Simulation summary

compound  space group  system  theory  result
MnPd9Sb2  P4/mmm, #123  -  r2SCAN  energy above hull 17 meV/atom; cohesive energy 4.16 eV/atom; states at Fermi level 0.23 per eV per atom; unenhanced Sommerfeld coefficient 6.5 mJ/(mol K²); density 11.02 g/cm³; formation energy with spin-orbit coupling -0.383 eV/atom
EuTeO4  P2  -  r2SCAN  energy above hull 78 meV/atom; cohesive energy 4.61 eV/atom; states at Fermi level 0.72 per eV per atom; unenhanced Sommerfeld coefficient 10.20 mJ/(mol K²); density 6.35 g/cm³; formation energy with spin-orbit coupling -1.971 eV/atom
NiAl3 with 7 of 24 Al atoms replaced by Ga  -  -  r2SCAN  volume change on forming from the elements -5.53 %; heat of formation -0.364 eV/atom; energy above competing phases 0.042 eV/atom
Nd4N2Se3  C2/c, #15  -  r2SCAN  isochoric heat capacity (50 K) 75.6 J/(mol K); isochoric heat capacity (100 K) 138.6 J/(mol K); isochoric heat capacity (200 K) 184.5 J/(mol K); isochoric heat capacity (298 K) 202.5 J/(mol K); isochoric heat capacity (600 K) 217.8 J/(mol K); isochoric heat capacity (1000 K) 222.3 J/(mol K)
α-LiGaO2  -  -  r2SCAN  isochoric heat capacity (50 K) 5.2 J/(mol K); isochoric heat capacity (100 K) 22.8 J/(mol K); isochoric heat capacity (200 K) 57.6 J/(mol K); isochoric heat capacity (298 K) 75.6 J/(mol K); isochoric heat capacity (600 K) 92.8 J/(mol K); isochoric heat capacity (1000 K) 97.2 J/(mol K)
Ca6RhTe2  P-62m, #189  -  r2SCAN+rVV10  energy above hull 95 meV/atom; cohesive energy 3.57 eV/atom; states at Fermi level 0.28 per eV per atom; unenhanced Sommerfeld coefficient 5.85 mJ/(mol K²); density 3.73 g/cm³; formation energy with spin-orbit coupling -0.883 eV/atom
Fe4Al3B2  P4/mmm, #123  -  r2SCAN  energy above hull 41 meV/atom; cohesive energy 4.89 eV/atom; states at Fermi level 0.30 per eV per atom; unenhanced Sommerfeld coefficient 6.39 mJ/(mol K²); density 5.98 g/cm³
CoCu14In  Amm2, #38  -  r2SCAN  energy above hull 70 meV/atom; cohesive energy 3.79 eV/atom; states at Fermi level 0.31 per eV per atom; unenhanced Sommerfeld coefficient 11.5 mJ/(mol K²); density 9.18 g/cm³
SrAu2GaGe  P4/nmm, #129  -  r2SCAN  energy above hull 0.0 meV/atom; cohesive energy 3.66 eV/atom; states at Fermi level 0.41 per eV per atom; unenhanced Sommerfeld coefficient 4.80 mJ/(mol K²); density 9.73 g/cm³; formation energy with spin-orbit coupling -0.606 eV/atom
WCoP8  P-31c, #163  -  r2SCAN  energy above hull 52 meV/atom; cohesive energy 4.28 eV/atom; states at Fermi level 0.35 per eV per atom; unenhanced Sommerfeld coefficient 8.2 mJ/(mol K²); density 5.62 g/cm³; formation energy with spin-orbit coupling -0.293 eV/atom
ReMo3Se8  P-6m2, #187  -  PBEsol+DMFT  electronic heat capacity coefficient γ 13.36 mJ/(mol K²)
Cu5Sn  F-43m, #216  -  first-order quasi-harmonic phonons in HSE06 (with r2SCAN's k-mesh correction)  mean linear thermal expansion at 300 K by HSE06 25.4 10⁻⁶/K; mean Grüneisen parameter at 300 K by HSE06 2.79; thermal pressure coefficient at 300 K by HSE06 8.00 MPa/K; Reuss bulk modulus at 300 K by HSE06 96.1 GPa; heat capacity at constant pressure at 300 K by HSE06 154.8 J/(mol K); volume at 300 K with vibrations by HSE06 14.23 Å³ per atom
double perovskite Ba2NdNbO6  -  -  r2SCAN  isochoric heat capacity (50 K) 59 J/(mol K); isochoric heat capacity (100 K) 118 J/(mol K); isochoric heat capacity (200 K) 182 J/(mol K); isochoric heat capacity (298 K) 211 J/(mol K); isochoric heat capacity (600 K) 238 J/(mol K); isochoric heat capacity (1000 K) 245 J/(mol K)
Ba3Au3Zn8  Immm, #71  -  r2SCAN  energy above hull 77 meV/atom; cohesive energy 2.38 eV/atom; states at Fermi level 0.44 per eV per atom; unenhanced Sommerfeld coefficient 14.4 mJ/(mol K²); density 7.70 g/cm³; formation energy with spin-orbit coupling -0.375 eV/atom
Mg2Au6Sn  C2/m, #12  -  r2SCAN  energy above hull 62 meV/atom; cohesive energy 3.34 eV/atom; states at Fermi level 0.25 per eV per atom; unenhanced Sommerfeld coefficient 5.31 mJ/(mol K²); density 13.76 g/cm³; formation energy with spin-orbit coupling -0.314 eV/atom
Ag3Mn2Br8  C2/m, #12  -  r2SCAN+U+rVV10  energy above hull 79 meV/atom; states at Fermi level 0.48 per eV per atom; unenhanced Sommerfeld coefficient 14.8 mJ/(mol K²); density 4.86 g/cm³
Sc5Fe2Ag  I4/mcm, #140  -  r2SCAN  energy above hull 78 meV/atom; cohesive energy 4.10 eV/atom; states at Fermi level 0.87 per eV per atom; unenhanced Sommerfeld coefficient 16.48 mJ/(mol K²); density 4.60 g/cm³
Ti4Fe3Co  Pmmm, #47  -  r2SCAN  energy above hull 9 meV/atom; cohesive energy 4.95 eV/atom; states at Fermi level 0.44 per eV per atom; unenhanced Sommerfeld coefficient 8.32 mJ/(mol K²); density 6.64 g/cm³
HfGeF8  Cccm, #66  -  PET-MAD, harmonic, on a structure that the potential relaxed and DFT didn't  ratio of the lowest phonon gap's upper edge to its lower (1 if there is no gap) by a learned potential 1.03; zero-point energy by a learned potential 59.8 meV per atom; vibrational entropy at 298 K by a learned potential 220 J/(mol K)
K2Cd2OSe2  C2/m, #12  -  r2SCAN+rVV10  vibrational entropy (50 K) 43.4 J/(mol K); vibrational entropy (100 K) 114.8 J/(mol K); vibrational entropy (200 K) 214.9 J/(mol K); vibrational entropy (298 K) 280.0 J/(mol K); vibrational entropy (600 K) 398.3 J/(mol K); vibrational entropy (1000 K) 486.5 J/(mol K)
BaZn2Ga6  P4/mmm, #123  -  r2SCAN  energy above hull 108 meV/atom; cohesive energy 2.63 eV/atom; states at Fermi level 0.30 per eV per atom; unenhanced Sommerfeld coefficient 6.30 mJ/(mol K²); density 6.28 g/cm³
Mn3Rh  -  (111) film, about 8 Å thick, with Fe for the outermost Mn  PBEsol+DMFT  electronic heat capacity coefficient γ 52.64 mJ/(mol K²)
YNi6Pt6  Immm  -  r2SCAN  energy above hull 46 meV/atom; cohesive energy 5.44 eV/atom; states at Fermi level 0.75 per eV per atom; unenhanced Sommerfeld coefficient 22.9 mJ/(mol K²); density 14.58 g/cm³; formation energy with spin-orbit coupling -0.335 eV/atom
Cu2AlSe2S  Cc, #9  -  r2SCAN  isochoric heat capacity (50 K) 41.4 J/(mol K); isochoric heat capacity (100 K) 85.8 J/(mol K); isochoric heat capacity (200 K) 124.2 J/(mol K); isochoric heat capacity (298 K) 136.8 J/(mol K); isochoric heat capacity (600 K) 146.4 J/(mol K); isochoric heat capacity (1000 K) 148.2 J/(mol K)